## BaN$_{2}$Ti [Cmce]
DFT (r2SCAN) results
net moment per formula unit: 0.00 μB

## TaFe2 [P63/mmc]
revPBE+D3 results
total magnetic moment: 0.44 μB/formula unit

## CaIrPdSi$_{2}$ [I$\bar{4}$m2]
DFT (r2SCAN) results
magnetic moment per formula unit: 0.00 μB

## MgNiPd$_{6}$ [P4/mmm]
DFT (r2SCAN) results
magnetic moment per formula unit: 2.22 μB

## LiN$_{2}$OYZr [P3m1]
r2SCAN+rVV10 results
magnetic moment per formula unit: 0.00 μB

## Hf$_{3}$P$_{4}$ [Amm2]
r2SCAN+rVV10 results
total magnetic moment: 0.00 μB/formula unit

## IrTiV$_{2}$ [P4$_{2}$/mmc]
DFT (r2SCAN) results
total magnetic moment: 0.00 μB/formula unit

## Nb$_{2}$O$_{5}$ [Pmmn]
hybrid DFT (HSE06) results
net magnetic moment: 0.00 μB per formula unit

## Cr2S3 [R-3c]
DFT (r2SCAN) results
net magnetic moment: 6.0 μB per formula unit

## HfIr$_{2}$La [Cmcm]
r2SCAN+rVV10 results
magnetic moment: 0.00 μB per formula unit

## Hg$_{2}$Zr [I4/mmm]
DFT (r2SCAN) results
net magnetic moment: 0.00 μB per formula unit

## O$_{6}$SrTa$_{2}$ [P$\bar{3}$1m]
DFT (r2SCAN) results
net magnetic moment per formula unit: 0.00 μB